Calculated properties

(001)-oriented AgCuHgSe$_4$Si surface (I$\bar{4}$), Cu (out of AgCu) termination above 2 Se, from the bulk band edges
functional: DFT-HSE06
surface ionization potential: 5.5 eV

BiSbTe3 (R3m), (0001) surface, ending in Te over Bi, from the bulk band edges
functional: DFT-HSE06
surface ionization potential: 5.1 eV

CaWN2 (P63/mmc), (0001) surface
functional: r²SCAN+rVV10
surface ionization potential: 3.3 eV

(210)-oriented rocksalt calcium telluride surface, half a layer of CaTe termination above CaTe, from the bulk band edges
functional: r²SCAN+rVV10
surface ionization potential: 4.8 eV

(001)-oriented N$_2$O$_9$PdSi$_4$ surface (P$\bar{1}$)
functional: r²SCAN+rVV10
surface ionization potential: 6.4 eV

Sc6SbO12 (R-3), (21-31) surface
functional: DFT-r2SCAN
surface ionization potential: 6.4 eV

GaAlSb2 (P-4m2), (112) surface, ending in GaAlSb2 over GaAlSb2, from the bulk band edges
functional: r²SCAN+rVV10
surface ionization potential: 4.9 eV

V3AsTe3 (P63/m), (11-20) surface, ending in half a plane of As over V, from the bulk band edges
functional: DFT-r2SCAN
surface ionization potential: 5.0 eV

(10$\bar{1}$)-oriented AlAs$_2$Cs$_3$ surface (P2$_1$/c), Cs termination above Cs and 2 Cs, from the bulk band edges
functional: r²SCAN+rVV10
surface ionization potential: 1.9 eV

(10$\bar{1}$0)-oriented MoN$_2$Zr surface (P31m), 15.1 Å thin film
functional: HISS
surface ionization potential: 3.3 eV

(111)-oriented Ca$_2$O$_4$Ti surface (Pbam)
functional: DFT-r2SCAN
surface ionization potential: 4.8 eV

barium orthogermanate (Ba$_2$GeO$_4$) (P2$_1$/c), (011) face, 2 O termination above Ba, from the bulk band edges
functional: DFT-r2SCAN
surface ionization potential: 5.2 eV